Simulation summary

LaMnO<sub>6</sub>Sb in P312; r²SCAN+U; ΔE<sub>f</sub> -2.44 eV atom⁻¹
Rh<sub>2</sub>Sn in Pnma; r2SCAN meta-GGA; V<sub>zz</sub> at the Sn nucleus 10.1 ×10²¹ V/m²; EFG asymmetry (Sn) 0.13